Computed values

## Zr₁₉C₁₆As₄ (R-3m), face: (0 0 1)
r2SCAN meta-GGA results
E_surf of the energetically most favourable (001) termination: 0.09 J m⁻²
WF of the (001) termination with the lowest surface energy: 5.17 eV

## LaPdAsO (P4/nmm)
r2SCAN meta-GGA results
average Bader volume of La: 19.8 Å³
average Bader volume of Pd: 18.7 Å³
average Bader volume of As: 22.6 Å³
average Bader volume of O: 13.7 Å³

## FrSc(SeO₄)₂ (P-3), O vacancy defect (Vac_{O}), 2d position (1/3, 2/3, 0.13), host decomposition products as chemical reservoirs
r²SCAN with HSE06 band edges results
remark: further charges may be stable
defect formation energy at the valence band maximum (q = +2): -2.29 eV
defect formation energy at the valence band maximum (q = +1): -1.28 eV
defect formation energy at the valence band maximum (q = 0): 0.21 eV

## WMoO₆ (Amm2)
r2SCAN meta-GGA results
remark: signs depend on the cell's orientation
e15 coefficient: -0.49 C/m2
e24 coefficient: -0.45 C/m2
e31 coefficient: 0.14 C/m2
e32 coefficient: -0.30 C/m2
e33 coefficient: -0.36 C/m2